Computed values

Task: estimate the DFT-r2SCAN result for LaAu₂In (Pmmn, no. 59).
Answer: cell volume 188.3 Å³ and number of atoms in the cell 8

Q: What does Stillinger-Weber (force field) give for Cd₃Zn₂SeTe₄ (I4̄m2, no. 119)?
A: The unit cell volume is 607.8 Å³ and the number of formula units Z is 2.

Q: What does MACE-MPA-0 (machine-learned potential) give for Y₂Ru₆Al₃B (P6̄m2, no. 187)?
A: The conventional cell volume (12 atoms) is 193.8 Å³.

Q: What does DFT (LDA) give for Hf₂V₂CN₃ (Cmmm, no. 65)?
A: The unit cell volume is 161.3 Å³, the number of atoms in the cell is 16 and the volume per atom is 10.08 Å³.

Task: estimate the DFT-r2SCAN result for La₃Zn₄Si₄ (Immm, no. 71).
Answer: unit cell volume 451.4 Å³ and number of atoms in the cell 22

Task: estimate the DFT-r2SCAN result for CoPdHf₃Si₄ (Cm, no. 8).
Answer: volume of the unit cell (Z = 2) 279.5 Å³

Task: estimate the DFT-HSE06 result for LaTiTaO₆ (P3̄1c, no. 163).
Answer: cell volume (18 atoms) 242.5 Å³

Q: What does SevenNet-0 (machine-learned potential) give for HfVO4 (P-4m2)?
A: The cell volume (Z = 1) is 62.56 Å³.

Q: What does PET-OMat-S (machine-learned potential) give for TaVPd2 (P4mm)?
A: The volume of the unit cell (Z = 1) is 62.12 Å³.

Task: estimate the r2SCAN+D3(BJ) result for InAl₃Sb₂As₂ (R3m, no. 160).
Answer: cell volume (hexagonal axes) 650.1 Å³, number of formula units Z 3 and volume per atom 27.09 Å³

Q: What does DFT-PBEsol give for Y2Lu2As2SbBi (P2/m)?
A: The cell volume (8 atoms) is 205.5 Å³ and the volume per atom is 25.68 Å³.

Task: estimate the GFN1-xTB (tight binding) result for Pt₇Au (Fm3̄m, no. 225).
Answer: volume of the unit cell (32 atoms) 553.6 Å³